{"compound": "K2Ti2S5", "space_group": "C2/c, monoclinic", "method": "r2SCAN shifted to the HSE06 gap", "theoretical offset of the absorption onset above the band gap [eV]": 0.25, "direct-transition absorption onset at α = 10 × 10⁴ cm⁻¹ [eV]": 2.57, "direct optical absorption coefficient α at λ = 589 nm [per μm]": 0.00, "ideal solar cell efficiency η (thickness L = 0.5 μm, direct absorption) [%]": 12.4}
{"compound": "BaSrZn2O2Te2", "space_group": "P3m1", "system": "holes", "method": "r2SCAN + SOC", "highest power factor normalised by the relaxation time at 300 K [×10¹⁰ W/(m K² s)]": 5.2, "highest power factor normalised by the relaxation time at 600 K [×10¹⁰ W/(m K² s)]": 12, "highest power factor normalised by the relaxation time at 900 K [×10¹⁰ W/(m K² s)]": 18}
{"compound": "ZrTa6C3S6", "space_group": "C2/m, monoclinic", "method": "DFT-r2SCAN", "reflectance at 450 nm [%]": 31, "reflectance at 550 nm [%]": 36, "reflectance at 633 nm [%]": 40, "reflectance at 650 nm [%]": 42}
{"compound": "C14H20Cl2N2Na2O7S2", "space_group": "C2, monoclinic", "method": "r2SCAN+rVV10", "theoretical smallest direct gap [eV]": 3.74}